First-principles data

niobium vanadium sulfide Nb2VS6 (Cm) by PET-OMat-S (machine-learned potential) (remark: doubtful: it includes the strain energy of another functional's geometry) -> formation energy -1.0 eV per atom
strontium europium iridium oxide Sr3EuIrO6 (R-3c) by r²SCAN -> formation energy -2.6 eV per atom
copper tantalum fluoride CuTaF6 (I4/m) by r²SCAN -> formation energy -2.9 eV per atom
GeNb2O6 (C2/c) by r²SCAN -> formation energy -2.5 eV per atom
thallium strontium oxide Tl2SrO4 (Pnma) by r²SCAN+rVV10 -> formation energy -1.6 eV per atom
rhodium silicide RhSi2 (Fm-3m) by r²SCAN -> formation energy -0.5 eV per atom
KTlGe2H6 (Pm) by LDA -> formation energy -0.1 eV per atom
C11H6ClO3P (P-1) by r²SCAN+rVV10 -> formation energy -0.3 eV per atom
intermetallic La2Pt4In5 (Fmmm) by r²SCAN -> formation energy -0.8 eV per atom
C6H6BrN (P21/m) by rVV10 -> formation energy -0.1 eV per atom
TlCdFCl2 (P21/m) by rev-vdW-DF2 -> formation energy -1.5 eV per atom
intermetallic HfZr2Ru3 (P4/mmm) by r²SCAN -> formation energy -0.8 eV per atom
intermetallic Ba8Ag2Au3 (Cmmm) by r²SCAN -> formation energy -0.4 eV per atom
ScZrP2 (Imma) by MACE-MPA-0 (machine-learned potential) -> formation energy -1.5 eV per atom
YZnGa5 (P4/mmm) by r²SCAN -> formation energy -0.3 eV per atom
Sb4As3 (R-3m) by r²SCAN+rVV10 -> formation energy 0.0 eV per atom